Calculated properties

## rhombohedral strontium nitride iodide [R-3m, no. 166]
mBJ results
remark: doubtful
hole mass (harmonic mean over directions): 3.917 m_e

## KTi2F7 [P2/m]
r2SCAN+U results
net magnetic moment: 0.00 μB/atom